CaBi2 (Cmcm)
functional: HSE06 hybrid DFT
volume of the conventional unit cell (12 atoms): 372.0 Å³

PdAu3H (P4/nmm)
functional: r2SCAN meta-GGA
volume of the conventional unit cell (10 atoms): 142.6 Å³

NpAu2Pb (Fm-3m)
functional: r2SCAN meta-GGA
volume of the conventional unit cell (Z = 4): 372.6 Å³

Ti2CB (P-3m1)
functional: DFT-LDA
volume of the conventional unit cell: 124.3 Å³
number of atoms in the cell: 12

InGa3Sb4 (Amm2)
functional: DFT (PBEsol)
volume of the conventional unit cell (16 atoms): 481.5 Å³

InGaP2 (P3m1)
functional: DFT (PBE)
volume of the conventional unit cell: 188.9 Å³
number of formula units Z: 2
volume per atom: 23.62 Å³

Pt7Cu4 (P-1)
functional: r2SCAN meta-GGA
volume of the conventional unit cell: 154.8 Å³
number of formula units Z: 1

Cu3PS3 (R3c)
functional: PET-OMat-S (machine-learned potential)
volume of the conventional unit cell (hexagonal axes, 42 atoms): 743.6 Å³

NiMnTe3 (R-3m)
functional: r2SCAN+rVV10
volume of the conventional unit cell (hexagonal axes): 1423 Å³
number of atoms in the cell: 60

Lu6CoO12 (R-3)
functional: HSE06 hybrid DFT
volume of the conventional unit cell (hexagonal axes, 57 atoms): 706.4 Å³
volume per atom: 12.39 Å³

Sr3Y2O6 (I4/mmm)
functional: SevenNet-0 (machine-learned potential)
volume of the conventional unit cell (22 atoms): 388.5 Å³

MgCdHgTe3 (Cm)
functional: DFT-LDA
volume of the conventional unit cell: 394.9 Å³
number of atoms in the cell: 12
volume per atom: 32.91 Å³

TiV2O6 (Pmn21)
functional: r2SCAN+U
volume of the conventional unit cell: 362.2 Å³
number of formula units Z: 4
volume per atom: 10.06 Å³

Mg2Y2Pt3 (R-3m)
functional: PET-OMat-S (machine-learned potential)
volume of the conventional unit cell (hexagonal axes, Z = 3): 443.3 Å³

PbHgTe2 (P3m1)
functional: PET-MAD-S 1.6+D3(BJ) (machine-learned potential)
volume of the conventional unit cell (Z = 2): 305.8 Å³

Li2ClBr (R-3m)
functional: DFT (PBE)
volume of the conventional unit cell (hexagonal axes): 227.5 Å³
number of formula units Z: 3

SrCa3Mg4Si8O24 (P2)
functional: r2SCAN meta-GGA
volume of the conventional unit cell (40 atoms): 445.2 Å³
volume per atom: 11.13 Å³

Ir4Mn (C2/m)
functional: DFT (PBEsol)
volume of the conventional unit cell: 136.1 Å³
number of atoms in the cell: 10

ScCu2GaO4 (P-3m1)
functional: DFT (PBEsol)
volume of the conventional unit cell (8 atoms): 93.81 Å³

cubic Laves phase LuCo2 (Fd-3m)
functional: SevenNet-0 (machine-learned potential)
volume of the conventional unit cell: 350.8 Å³
number of formula units Z: 8

Li2Be11H24 (Cc)
functional: r2SCAN meta-GGA
volume of the conventional unit cell (Z = 4): 1211 Å³

Ti8AuSn2 (C2/m)
functional: r2SCAN meta-GGA
volume of the conventional unit cell (Z = 2): 394.5 Å³

Li4Cd2SiGeO8 (C2)
functional: PBE+D3
volume of the conventional unit cell: 393.8 Å³
number of formula units Z: 2

PdAu (I41/amd)
functional: r2SCAN meta-GGA
volume of the conventional unit cell: 129.4 Å³
number of formula units Z: 4